{"formula": "Ni2PtFe3", "sg": "No. 12", "xc": "GGA-PBEsol", "remark": "another spin order may be lower", "total magnetic moment [μB/formula unit]": 9.51}